Calculated properties

- Sr4Mg5La(1 1 0) surface in P4/mmm, thickness t = 11.5 Å: DFT-PBEsol work function 2.87 eV
- Ba4PtAu2 in C2/m: DFT-r2SCAN formation energy -0.71 eV per atom
- ordered CuGaSe1.5S0.5 in C2: DFT-r2SCAN (remark: signs depend on the cell's orientation) piezoelectric stress coefficient (e14) -0.03 C/m², piezoelectric stress coefficient (e16) 0.01 C/m², piezoelectric stress coefficient (e21) 0.06 C/m², piezoelectric stress coefficient (e22) 0.05 C/m², piezoelectric stress coefficient (e23) 0.06 C/m², piezoelectric stress coefficient (e25) -0.02 C/m²
- SrNdCuS3 in Pnma: r2SCAN shifted to the HSE06 gap refractive index at long wavelengths 2.43, electronic permittivity 5.92, refractive index at 589 nm 2.60, birefringence at long wavelengths 0.094, birefringence at 589 nm 0.095, onset of direct absorption at 1 per μm 2.63 eV
- Y4Ga2O9 in P2_1/c, N substitutional on O, 4e (0.32, 0.73, 0.39): r2SCAN with HSE06 band edges unpaired electrons (charge +3) 0.00, unpaired electrons (charge +2) 1, unpaired electrons (charge +1) 0.00, unpaired electrons (charge 0) 1, unpaired electrons (charge -1) 0.00
- CsNaTe in P4/nmm, Mg substitutional on Na, at the chemical potential limit most favorable to the defect: r2SCAN+rVV10 with HSE06 band edges (remark: further charges may be stable) formation energy with Fermi level in mid gap -0.27 eV
- Ti0.75V0.25O2 in Pbca, random-alloy phase: DFT-r2SCAN volume 10.6 Å³ per atom
- Rh2InSi in P4/mmm: DFT-r2SCAN absorption of a small sphere in water (400 to 700 nm) 14 μm²/μm³, absorption of a small sphere in water (700 to 1350 nm) 7.5 μm²/μm³
- Sc2BiSbO8 in Immm: DFT-HSE06 formation energy -2.24 eV per atom
- BaRuO4 in P2_1/c: r2SCAN shifted to the HSE06 gap refractive index at 589 nm (along b) 2.09, refractive index at 589 nm (nearly perpendicular to the ab plane) 2.14, refractive index at 589 nm (at 6° from a) 2.27
- C12H4O2S5 in P-1: r2SCAN+rVV10 shifted to the HSE06 gap refractive index at long wavelengths 2.15, electronic permittivity 4.60, refractive index at 589 nm 2.46, birefringence at long wavelengths 0.842, birefringence at 589 nm 1.481, onset of direct absorption at 1 per μm 2.35 eV
- RhGeO4 in Cmmm, uniaxial strain ∥ [010]: +2%: DFT-PBEsol lowest optical phonon at the zone centre (negative if imaginary) 136.2 cm⁻¹
- BaAu2O4 in I41/a, C on O's site: r2SCAN with HSE06 band edges (remark: further charges may be stable) unpaired electrons (charge 0) 0.00, unpaired electrons (charge -1) 1, unpaired electrons (charge -2) 0.00
- LaInGe in Cmcm: DFT-r2SCAN plasma frequency 2.74 eV, rms Fermi velocity 5.04 ×10⁵ m/s, resistivity times mean free path 37.2 ×10⁻¹⁶ Ω m², lowest plasma frequency 2.48 eV, highest plasma frequency 2.96 eV, resistivity times mean free path along best axis 31.1 ×10⁻¹⁶ Ω m²
- TiV2S6 in C2/m: r2SCAN+SOC orbital moments (spins along b, V) -0.016 μB
- La2GeAt2 in R-3m: r2SCAN+rVV10 calculated least direct gap 0.58 eV, calculated band gap with spin-orbit coupling 0.33 eV, calculated least direct gap with spin-orbit coupling 0.50 eV
- hexagonal boron nitride, O substitutional on N: DD-RSH-CAM (remark: further charges may be stable; The perfect crystal gains by a distortion that a defect or a carrier set off in another calculation, so it is probably unstable at 0 K, and these numbers are for the undistorted form) transition level above valence band (+1/0) 5.14 eV, transition level below conduction band (+1/0) 0.95 eV [experiment: BN (hexagonal, P63/mmc): defect level below the conduction band 0.56 eV (for O, donor, O on N site, temperature-dependent resistivity)]
- Cs2(OH)Br in P2_1/m: r2SCAN+rVV10 field gradient Vzz (O) 14.4 ×10²¹ V/m², field gradient's asymmetry (O) 0.05, quadrupole coupling size (O) 8.94 MHz, highest NQR line (O) 2.68 MHz, field gradient Vzz (H) 4.58 ×10²¹ V/m², field gradient's asymmetry (H) 0.00
- sodium dichromate in P-1: DFT-r2SCAN mean phonon frequency (Na) 156 cm-1, mean phonon frequency (Cr) 433 cm-1, mean phonon frequency (O) 433 cm-1
- WPtAu in P4/nmm: DFT-r2SCAN permittivity at 633 nm (ε1) -13, permittivity at 633 nm (ε2) 32
- ordered Sr0.75Ca0.25Au in Im-3m: DFT-r2SCAN states at the Fermi level 0.67 per eV per atom
- Zn2SeS in R3m, N on S's site, in the growth that favours it most: r2SCAN with HSE06 band edges formation energy with Fermi level at valence band top (charge +1) 3.26 eV, formation energy with Fermi level at valence band top (charge 0) 2.73 eV, formation energy with Fermi level at valence band top (charge -1) 2.83 eV
- La2CuIn7 in P4mm: DFT-r2SCAN width of hyperbolic range 0.00 eV, mean interband ε2 from 800 to 2500 nm 50
- orthorhombic chromium monoboride: DFT-r2SCAN share of sunlight that a flat surface absorbs 39 %, transmittance of daylight through a film 10 nm thick 28.1 %, plasmonic quality −ε1/ε2 at 555 nm 0.04, reflectance at 555 nm 51 %
- C22H28N4O6 in P-1: r2SCAN+rVV10 electrons per atom (filled shells, C 2p) 2.7, band centre from the valence band top (filled shells, C 2p) -4.59 eV, electrons per atom (filled shells, H 1s) 0.7, band centre from the valence band top (filled shells, H 1s) -5.07 eV, electrons per atom (filled shells, O 2p) 4.7, band centre from the valence band top (filled shells, O 2p) -2.90 eV
- TaW3B4 in Pmm2: DFT-r2SCAN elastic constant (C44) 247 GPa, elastic constant (C55) 215 GPa, elastic constant (C66) 271 GPa
- 211 MAX phase vanadium aluminum carbide, uniaxial strain ∥ [11-20]: -1%: r2SCAN+D3(BJ)-ATM volume 11.6 Å³ per atom
- Mn3Sn2V(PO4)6 in R3: r2SCAN+U net magnetic moment 0.39 μB per atom
- sodium hexafluorostannate in P-31m, Mg substitutional on Na, substituted fraction x = 1/6: DFT (LDA) (remark: doubtful: it includes the strain energy of another functional's geometry) substitution energy -0.35 eV
- B2Al2PAs3 in Cm: r2SCAN+D3(BJ) lowest optical phonon at the zone centre (negative if imaginary) 85.83 cm⁻¹
- nickel titanate in P1: r2SCAN+U effective density of valence states at 300 K 2.2e+20 per cm³, distance to the next valence band of its spin 0.32 eV, distance to the valence top of the other spin 0.25 eV
- silicon carbide in P3m1: WC calculated smallest direct gap 2.774 eV [experiment: SiC (cubic, F-43m): smallest direct gap 6.0 eV (300 K)]